First-principles data

HSE06 with spin-orbit coupling gives tetragonal CdCu2SiS4 (space group #121) a relative weight of the Rashba component in the HSE06 conduction-band-edge spin texture of 0.00 %, a valley splitting energy at the top of the valence band with the HSE06 hybrid functional of 0.000 meV and a direct–fundamental bandgap difference ΔEg in HSE06 with SOC of 0.00 eV.